Calculated properties

DFT-PBE predicts that Cd substituting for Au in YAu4Ag (space group F-43m) (1 in 16) has an electronic DOS in a window of about ±0.4 eV centered on the Fermi energy of 0.462 states/eV per atom. DFT-r2SCAN predicts that rhombohedral Hf2TiNi9 (space group No. 166) has an E_f of -0.47 eV/atom. DFT-r2SCAN predicts that cubic wolfram (W) (space group No. 229) (-3% biaxial strain in the (001) plane, other dimensions held) has a basal-plane resistivity scaling figure of merit (ρ_0λ) of 7.707 10⁻¹⁶ Ω m², a ρλ product along [001] of 7.976 10⁻¹⁶ Ω m², an energy relative to the unstrained structure of 70.94 meV atom⁻¹ and an avg. in-plane stress (+ = tension) of -25.98 GPa. r2SCAN+rVV10 gives the (112) surface of YFeRhSi2 (space group I-4m2) (no spin) a surface energy γ of 2.34 J m⁻². DFT-PBEsol gives GdGaAl (space group P-6m2) (compare: mixture) a GGA-PBEsol atomic volume of 20.25 A^3/atom, an E_form at the PBEsol level of -0.602 eV/atom and a largest atomic magnetic moment calculated with the PBEsol functional of 7.02 μB. DFT-PBEsol gives orthorhombic Y2CuSi3 (space group No. 44) a volume per atom of 18.2 A^3/atom. PBEsol, of the electrons alone, at long wavelengths gives InI (space group Cmcm) a RI of 3.343 and a birefringence of 0.348. DFT-r2SCAN gives trigonal dipotassium hexafluorotitanate (K2TiF6) (space group No. 164) an electronic dielectric constant of 2.28.